* Pt5Se4 [P21/c]: r²SCAN absorption of a small sphere in water (400 to 700 nm) 18 μm²/μm³, absorption of a small sphere in water (700 to 1350 nm) 5.1 μm²/μm³